{"compound": "Li₂TeO₃", "space_group": "P-1", "method": "r2SCAN+rVV10", "ΔHf [eV atom⁻¹]": -1.80}
{"compound": "Sr₂CoScPO₃", "space_group": "P4/nmm", "method": "DFT (r2SCAN)", "second-order elastic constant C11 [GPa]": 192, "second-order elastic constant C12 [GPa]": 89.7, "second-order elastic constant C13 [GPa]": 64.5, "second-order elastic constant C33 [GPa]": 145, "second-order elastic constant C44 [GPa]": 58.2, "second-order elastic constant C66 [GPa]": 79.1}
{"compound": "non-crystalline PbO/WO₃-doped TiO₂ (8 mol% PbO and 8 mol% WO₃)", "method": "r2SCAN+rVV10", "remark": "a learned potential made the glass", "Cahill-Pohl lower limit to the thermal conductivity at room temperature [W m⁻¹ K⁻¹]": 1.0, "Cahill-Pohl minimum thermal conductivity at high temperature [W m⁻¹ K⁻¹]": 1.2, "longitudinal elastic wave speed [km s⁻¹]": 5.36, "transverse speed of sound [km s⁻¹]": 2.82}
{"compound": "Rb₂BaOsO₄", "space_group": "I-4", "method": "DFT (r2SCAN)", "principal component of the electric field gradient at the barium site [×10²¹ V/m²]": 1.45, "(Vxx − Vyy)/Vzz at the Ba site": 0.00, "magnitude of e²qQ/h at the Ba site [MHz]": 8.28, "highest Ba NQR frequency [MHz]": 4.14, "principal component of the electric field gradient at the oxygen site [×10²¹ V/m²]": -1.47}
{"compound": "(10-10)-oriented EuAg₅ surface", "space_group": "P6/mmm", "system": "half a plane of Ag termination above 2 Ag", "method": "DFT (r2SCAN)", "E_vac − EF [eV]": 4.18}
{"compound": "Sr2MgPt4Ga3", "space_group": "P-4m2", "method": "DFT (r2SCAN)", "remark": "metallic, and in good metals electrons carry most of the heat", "B/G": 3.64, "speed of longitudinal sound waves [km s⁻¹]": 3.66, "transverse sound velocity [km s⁻¹]": 1.64, "average sound velocity [km s⁻¹]": 1.85, "θ_Debye [K]": 203, "minimum lattice thermal conductivity κ_min [W m⁻¹ K⁻¹]": 0.53}
{"compound": "Zr6CO", "space_group": "P-31c", "system": "(10-11) surface, ending in Zr over O", "method": "DFT (r2SCAN)", "E_vac − EF [eV]": 3.30}
{"compound": "Lu₂S₂O₆ClF", "space_group": "Pm", "method": "DFT (r2SCAN)", "crystallographic density Dx [g/cm³]": 4.431, "⟨dNN⟩ [Å]": 1.752, "a [Å]": 5.033, "length of lattice vector b [Å]": 6.761, "unit-cell parameter c [Å]": 6.247, "β angle of the conventional unit cell [degrees]": 95.55}
{"compound": "B4Se4Cl3F", "space_group": "Amm2", "method": "r2SCAN+D3(BJ)", "V/N [A^3/atom]": 23.7}
{"compound": "(11-21)-oriented Tb₂NiSi₃ surface", "space_group": "P6/mmm", "system": "spin-unpolarized", "method": "DFT (r2SCAN)", "surface energy per unit area [J/m²]": 1.53}
{"compound": "NaSi₁₉C₁₈H₁₅", "space_group": "P1", "method": "derived from HSE06, and from the study of self-trapping (r2SCAN+rVV10, with the carrier's self-interaction removed), with any spin-orbit correction", "calculated energy gap, corrected for any spin-orbit coupling, minus the depth of the self-trapped hole (STH) state measured from the VBM [eV]": 1.27}
{"compound": "Ba₂SrCaTe₄", "space_group": "P2/m", "system": "evaluated at temperature T = 600 K", "method": "r2SCAN+rVV10", "ω at 50% κph accumulation [1/cm]": 42, "ω at 90% κph accumulation [1/cm]": 83}
{"compound": "Au₆ZnIn", "space_group": "P4/mmm", "method": "DFT (r2SCAN)", "V/N [A^3/atom]": 17.6}
{"compound": "SrMgIrGa", "space_group": "R3m", "method": "HSE12", "calculated band gap [eV]": 0.00}
{"compound": "Na₂Ni(AsO₄)(CO₃)", "space_group": "P2₁/m", "method": "r2SCAN+U shifted to the HSE06 gap", "refractive index nb at 589 nm": 1.32, "refractive index along a* (λ = 589 nm)": 1.80, "refractive index nc at 589 nm": 2.31}
{"compound": "Nb₃SeBr₃Cl₄", "space_group": "P3m1", "method": "r2SCAN+rVV10", "hole effective mass mh* in the (001) plane [mₑ]": 8.8, "hole effective mass along c [mₑ]": 11}
{"compound": "MgY₂HfO₆", "space_group": "R-3", "system": "fixed MgLa₂HfO₆ cell", "method": "hybrid DFT (HSE06)", "calculated band gap [eV]": 5.81}
{"compound": "(100)-oriented PtPd₄Ni₄ surface", "space_group": "I4/mmm", "system": "8.0 Å thick layer", "method": "DFT (PBEsol)", "net spin moment [μB/atom]": 0.55}
{"compound": "Ta₉VO₂₅", "space_group": "I-4", "system": "point defect Si_V", "method": "DD-RSH-CAM", "remark": "further charges may be stable", "charge-state transition level (0/−1) referenced to the VBM [eV]": 1.69, "charge-state transition level (0/−1) under the CBM [eV]": 3.59}
{"compound": "TaSn₃SSe₇", "space_group": "P3m1", "system": "point defect Br_S, 1/4 substitution", "method": "r2SCAN+D3(BJ)", "density of states within about 0.4 eV of the Fermi energy [states/eV per atom]": 0.266}
{"compound": "FeCoGe₄", "space_group": "Cmmm", "method": "DFT (r2SCAN)", "density of states within about 0.4 eV of the Fermi energy [states/eV per atom]": 0.241, "spin polarization near the Fermi level [%]": 67.69, "maximum site-projected spin moment [μB]": 0.819}
{"compound": "BaYNiO4", "space_group": "Pnma", "method": "hybrid DFT (HSE06)", "calculated band gap [eV]": 2.03}
{"compound": "LaRu₄P₃", "space_group": "P4/mmm", "method": "DFT (r2SCAN)", "principal component of the electric field gradient at the lanthanum site [×10²¹ V/m²]": -10.1, "(Vxx − Vyy)/Vzz at the La site": 0.00, "magnitude of e²qQ/h at the La site [MHz]": 50.5, "highest La NQR frequency [MHz]": 10.8, "principal component of the electric field gradient at the ruthenium site [×10²¹ V/m²]": 3.01, "(Vxx − Vyy)/Vzz at the Ru site": 0.25}
{"compound": "Cu₂HgGeTe₂Se₂", "space_group": "C2", "system": "evaluated at temperature T = 300 K", "method": "r2SCAN+rVV10", "lattice thermal conductivity [W m⁻¹ K⁻¹]": 1.8, "κL (isotopically pure) [W m⁻¹ K⁻¹]": 1.8, "phonon thermal conductivity κph in grains of size 100 nm [W m⁻¹ K⁻¹]": 1.1, "lattice heat diffusivity [mm²/s]": 1.1, "CV [MJ/(m³ K)]": 1.57, "Cv-weighted anharmonic phonon linewidth as % of frequency": 3.0}